According to r²SCAN, rhombohedral ScPuO4 in R-3m has a bulk modulus of 202 GPa. According to r²SCAN, orthorhombic Ta3NbRu2 in Cmmm has a bulk modulus of 245 GPa. According to r²SCAN+rVV10, rhombohedral arsenic triiodide in R-3 has a bulk modulus of 9 GPa. According to MACE-MPA-0 (machine-learned potential), monoclinic ZnCdHg3STe4 in Cm has a bulk modulus of 37 GPa.